DFT-r2SCAN run on LaCu6Zn6 (space group Immm) finished: distance between nearest copper atoms = 2.43 angstrom, nearest-neighbour bond length d(Cu–Zn) = 2.51 angstrom, distance between nearest zinc atoms = 2.59 angstrom, nearest-neighbour bond length d(La–Zn) = 3.06 angstrom
r²SCAN+rVV10 run on Hg2SiF6 (space group P-1) finished: nearest-neighbour bond length d(Si–F) = 1.68 angstrom, nearest-neighbour bond length d(Hg–F) = 2.20 angstrom
DFT-r2SCAN run on Ni2HfGe (space group P6_3/mmc) finished: nearest-neighbour bond length d(Ni–Ge) = 2.42 angstrom, nearest-neighbour bond length d(Ni–Hf) = 2.67 angstrom
r²SCAN+rVV10 run on Rh3TeBr7 (space group P3m1) finished: nearest-neighbour bond length d(Rh–Br) = 2.49 angstrom, nearest-neighbour bond length d(Rh–Te) = 2.57 angstrom
DFT-r2SCAN run on NbPt2 (space group Immm) finished: distance between nearest platinum atoms = 2.80 angstrom, nearest-neighbour bond length d(Nb–Pt) = 2.81 angstrom
DFT-r2SCAN run on Er5Ni2Te2 (space group Cmcm) finished: distance between nearest nickel atoms = 2.47 angstrom, nearest-neighbour bond length d(Er–Ni) = 2.77 angstrom, nearest-neighbour bond length d(Er–Te) = 3.10 angstrom
r²SCAN+rVV10 run on Ag2GaSnTe4 (space group Fmm2) finished: nearest-neighbour bond length d(Ga–Te) = 2.62 angstrom, nearest-neighbour bond length d(Ag–Te) = 2.76 angstrom, nearest-neighbour bond length d(Sn–Te) = 2.91 angstrom
DFT-r2SCAN run on Zr2Co3 (space group Cmce) finished: distance between nearest cobalt atoms = 2.32 angstrom, nearest-neighbour bond length d(Zr–Co) = 2.64 angstrom
DFT-r2SCAN run on LaSc2Au4Zn (space group R-3m) finished: nearest-neighbour bond length d(Au–Zn) = 2.66 angstrom, nearest-neighbour bond length d(Sc–Au) = 2.76 angstrom, nearest-neighbour bond length d(La–Au) = 3.24 angstrom
DFT-r2SCAN run on LiAg2PbF8 (space group P1) finished: nearest-neighbour bond length d(Li–F) = 1.88 angstrom, nearest-neighbour bond length d(Ag–F) = 2.04 angstrom, nearest-neighbour bond length d(Pb–F) = 2.12 angstrom
DFT-r2SCAN run on AuGe2 (space group C2/c) finished: distance between nearest germanium atoms = 2.46 angstrom, nearest-neighbour bond length d(Au–Ge) = 2.50 angstrom
DFT-r2SCAN run on KAg2PS4 (space group I-42m) finished: nearest-neighbour bond length d(P–S) = 2.06 angstrom, nearest-neighbour bond length d(Ag–S) = 2.60 angstrom, nearest-neighbour bond length d(K–S) = 3.20 angstrom
DFT-r2SCAN run on V12Sn3Bi (space group Pmmm) finished: distance between nearest vanadium atoms = 2.39 angstrom, nearest-neighbour bond length d(V–Sn) = 2.76 angstrom, nearest-neighbour bond length d(V–Bi) = 2.80 angstrom
DFT-r2SCAN run on Sr3GaN3 (space group R3m) finished: nearest-neighbour bond length d(Ga–N) = 1.91 angstrom, nearest-neighbour bond length d(Sr–N) = 2.49 angstrom
DFT-r2SCAN run on Bi2MgTiO6 (space group R3) finished: nearest-neighbour bond length d(Ti–O) = 1.88 angstrom, nearest-neighbour bond length d(Mg–O) = 2.03 angstrom, nearest-neighbour bond length d(Bi–O) = 2.23 angstrom
r²SCAN+rVV10 run on NaAgPuCl6 (space group P-31c) finished: nearest-neighbour bond length d(Pu–Cl) = 2.61 angstrom, nearest-neighbour bond length d(Ag–Cl) = 2.72 angstrom, nearest-neighbour bond length d(Na–Cl) = 2.75 angstrom
r²SCAN+rVV10 run on tungsten(VI) oxytetrafluoride (space group I4) finished: nearest-neighbour bond length d(W–O) = 1.72 angstrom, nearest-neighbour bond length d(W–F) = 1.85 angstrom
r²SCAN+rVV10 run on perfluoroammonium tetrafluoroborate (space group Pbcm) finished: nearest-neighbour bond length d(N–F) = 1.31 angstrom, nearest-neighbour bond length d(B–F) = 1.40 angstrom
DFT-r2SCAN run on AuZn5Ga2 (space group Cm) finished: distance between nearest zinc atoms = 2.52 angstrom, nearest-neighbour bond length d(Au–Zn) = 2.59 angstrom, nearest-neighbour bond length d(Au–Ga) = 2.61 angstrom
DFT-r2SCAN run on AgZn5Ga4 (space group R-3m) finished: nearest-neighbour bond length d(Zn–Ga) = 2.67 angstrom, nearest-neighbour bond length d(Ag–Zn) = 2.73 angstrom
DFT-r2SCAN run on TlI-type silver monochloride finished: nearest-neighbour bond length d(Ag–Cl) = 2.73 angstrom
DFT-r2SCAN run on Bi2CuSbS5 (space group Cmc2_1) finished: nearest-neighbour bond length d(Cu–S) = 2.30 angstrom, nearest-neighbour bond length d(Sb–S) = 2.52 angstrom, nearest-neighbour bond length d(Bi–S) = 2.63 angstrom
r²SCAN+rVV10 run on Sr4BiPI2 (space group P2/m) finished: nearest-neighbour bond length d(Sr–P) = 3.04 angstrom, nearest-neighbour bond length d(Sr–Bi) = 3.22 angstrom, nearest-neighbour bond length d(Sr–I) = 3.49 angstrom
DFT-r2SCAN run on Sr3Pd3Al (space group C2/m) finished: nearest-neighbour bond length d(Pd–Al) = 2.56 angstrom, distance between nearest palladium atoms = 2.76 angstrom, nearest-neighbour bond length d(Sr–Pd) = 3.08 angstrom